Simulation summary

| Formula | Space group | Theory | Distance to the next valence band of its spin [eV] |
|---|---|---|---|
| TaCoSrO₅ | #15 | r²SCAN+U | 0.00 |